DFT results

* monoclinic Ta5NbRu6 (space group C2/m), neutral Ta vacancy (site 1 of 3), 24-atom cell: AM05 DOS near EF (about ±0.4 eV) 0.741 states/eV per atom
* hexagonal Mg3In (space group P6_3/mmc), Ge-for-In substitution, 1 in 12: rVV10 DOS near EF (about ±0.4 eV) 0.437 states/eV per atom
* triclinic Ta2Nb2SiP7 (space group P1): LDA+SOC DOS near EF (about ±0.4 eV) 0.338 states/eV per atom
* Mn2Co3Si (space group Cmmm): GGA-PBEsol DOS near EF (about ±0.4 eV) 0.569 states/eV per atom, spin polarisation near the Fermi level 71.62 %, maximum local spin moment 2.997 Bohr magnetons
* tetragonal Ag12AlSn3 (space group P4/mmm), Au-for-Ag substitution (site 1 of 5), 8.33% Au: HISS+SOC (remark: doubtful) DOS near EF (about ±0.4 eV) 0.226 states/eV per atom
* Ca2Ir4Ga3Al (space group P-4m2), neutral Ga vacancy (4-fold site), 30-atom cell: vdW-DF3-opt1 DOS near EF (about ±0.4 eV) 0.478 states/eV per atom
* SrMgZnAuGa2 (space group C2/m): GGA-PBEsol DOS near EF (about ±0.4 eV) 0.366 states/eV per atom, E_mix (ref. SrMgZn2Ga2 and SrMgAu2Ga2, both P-3m1) -0.724 meV per atom
* Ca4Au3Sb (space group I4/mmm), Ni substituting for Au (14-fold site), 1 in 12: r2SCAN+rVV10 DOS near EF (about ±0.4 eV) 0.473 states/eV per atom, spin polarisation near the Fermi level -9.79 %, maximum local spin moment 0.614 Bohr magnetons
* mu-Nb7Co6: GGA-PBEsol DOS near EF (about ±0.4 eV) 1.074 states/eV per atom
* AlB2-type yttrium disilicide: WC DOS near EF (about ±0.4 eV) 0.530 states/eV per atom
* orthorhombic silver gallium selenide (space group Ama2): MS1 DOS near EF (about ±0.4 eV) 0.151 states/eV per atom
* cubic ScTiFe4 (space group F-43m): r2SCAN+rVV10 (remark: doubtful) DOS near EF (about ±0.4 eV) 0.424 states/eV per atom, spin polarisation near the Fermi level -5.48 %, maximum local spin moment 2.518 Bohr magnetons
* monoclinic CaAg6Al6 (space group C2/m), In-for-Ag substitution (site 3 of 3), 1 in 12: mBEEF DOS near EF (about ±0.4 eV) 0.285 states/eV per atom
* W2RhAl5 (space group P4/mmm): SCAN DOS near EF (about ±0.4 eV) 0.560 states/eV per atom
* monoclinic SrMg8Zn4 (space group C2/m), neutral Mg vacancy (12-fold site), 26-atom cell: r2SCAN+D3(BJ) DOS near EF (about ±0.4 eV) 0.375 states/eV per atom
* NbPdCu4 (space group F-43m), neutral Nb vacancy, 24-atom cell: HSEsol DOS near EF (about ±0.4 eV) 0.316 states/eV per atom